Calculated properties

[r²SCAN] trigonal SrPdRuO₆ (#149): calculated band gap of the insulating spin channel = 1.05 eV
[r²SCAN] monoclinic Eu₃Ga₂P₄ (#15): calculated band gap of the insulating spin channel = 1.55 eV
[r²SCAN+U] monoclinic Cs₅Ce₂Cl₁₂ (#12): calculated band gap of the insulating spin channel = 2.46 eV
[r²SCAN+U] monoclinic Mn₃OF₅ (#12): calculated band gap of the insulating spin channel = 5.36 eV
[r²SCAN] hexagonal K₃LiOs₂O₉ (#194): calculated band gap of the insulating spin channel = 1.73 eV
[r²SCAN+rVV10] triclinic Na₂AgPdBr₆ (#1): calculated band gap of the insulating spin channel = 0.86 eV